According to r²SCAN, Rh3PtB2 (Pm) has a bare plasma frequency ω_pl of 4.43 eV, a root-mean-square Fermi velocity of 3.91 ×10⁵ m/s, an electrical resistivity times electron MFP of 10.8 ×10⁻¹⁶ Ω m², an ω_p,min of 3.75 eV, a maximum Drude plasma frequency of 5.35 eV and a resistivity–mean free path product along the best axis of 8.20 ×10⁻¹⁶ Ω m².
According to r²SCAN, K3Ca2TcO6 (C2/m) has a magnetization M of 0.00 Bohr magnetons per atom.